DFT results

| formula | space group | method | result |
|---|---|---|---|
| CdMgTeSe | R3m, No. 160 | r2SCAN | CBM shift per unit temperature at 300 K excluding lattice expansion -0.26 meV/K; conduction band edge shift due to zero-point motion in a fixed cell -30 meV; conduction band edge shift at 300 K (fixed lattice) -92 meV |
| ScAl7N8 | Cm | r2SCAN | temperature coefficient of the valence band edge at 300 K (fixed lattice) 0.26 meV/K; shift of the valence band top due to zero-point vibrations in a fixed cell 243 meV; fixed-lattice ΔE_VBM(300 K) 282 meV |
| GeSi₇ | P4̄3m, No. 215 | r2SCAN | temperature coefficient of the valence band edge at 300 K (fixed lattice) 0.13 meV/K; shift of the valence band top due to zero-point vibrations in a fixed cell 33 meV; fixed-lattice ΔE_VBM(300 K) 55 meV |
| chalcopyrite CuBSe₂ | I4̄2d, No. 122 | r2SCAN | CBM shift per unit temperature at 300 K excluding lattice expansion -0.22 meV/K; conduction band edge shift due to zero-point motion in a fixed cell -67 meV; conduction band edge shift at 300 K (fixed lattice) -109 meV |
| half-Heusler CdLiAs | F4̄3m, No. 216 | r2SCAN | temperature coefficient of the valence band edge at 300 K (fixed lattice) 0.00 meV/K; shift of the valence band top due to zero-point vibrations in a fixed cell 9 meV; fixed-lattice ΔE_VBM(300 K) 9 meV |
| InMg₂BiO₆ | R3, No. 146 | r2SCAN | CBM shift per unit temperature at 300 K excluding lattice expansion -0.20 meV/K; conduction band edge shift due to zero-point motion in a fixed cell -115 meV; conduction band edge shift at 300 K (fixed lattice) -144 meV |